Task: estimate the r²SCAN+rVV10 result for PdGeTe4 in #10.
Answer: single-layer thickness (outermost atoms, center to center) 3.22 angstrom, bulk layer spacing d 5.33 angstrom and shortest distance between atoms in adjacent layers 3.24 angstrom

Task: estimate the r²SCAN+rVV10 result for Zr3SbS8 in #166.
Answer: single-layer thickness (outermost atoms, center to center) 2.88 angstrom, monolayer strain on release from the crystal 0.0 %, bulk layer spacing d 5.94 angstrom and shortest distance between atoms in adjacent layers 3.73 angstrom

Q: What does r²SCAN+rVV10 give for MnSbSe4 in C2/m?
A: The single-layer thickness (outermost atoms, center to center) is 3.08 angstrom, the bulk layer spacing d is 5.95 angstrom and the shortest distance between atoms in adjacent layers is 3.64 angstrom.